First-principles data

PET-OMat-S (machine-learned potential) predicts that Ni2Cu3 (R-3m) has a unit-cell volume (hexagonal axes) of 169.1 Å³, a number of formula units Z of 3 and a volume per atom of 11.27 Å³.

r²SCAN predicts that YRu4P3 (P4/mmm, no. 123) has a unit-cell volume of 120.2 Å³ and a number of atoms in the cell of 8.